DFT results

r2SCAN+rVV10 and r2SCAN gives Sr$_{2}$ZnBiSb (Cmc2$_{1}$) a largest squared electromechanical coupling factor for thickness-shear vibration of 15.1 %, a maximum e$_{31}$,f of a clamped film of 1.04 C/m² and an energy-harvesting figure of merit FOM_max of 6.0 GPa.
r2SCAN+D3(BJ)-ATM predicts that SrClBr (R$\bar{3}$m) has a theoretical smallest direct gap of 5.450 eV.
r2SCAN with spin–orbit coupling predicts that Ni$_{8}$PtGe$_{2}$ (Immm) has a Pt orbital moment for magnetization along the c axis of 0.020 μB.
r2SCAN+rVV10 and r2SCAN gives Ba$_{2}$Sr$_{2}$BiSbO (I4mm) a strongest infrared line wavenumber of 256 1/cm, an absolute infrared intensity of the most intense band of 1408 km/mol, a sum of IR intensities of 2885 km/mol and a highest longitudinal-optic (LO) polar mode frequency of 293 1/cm.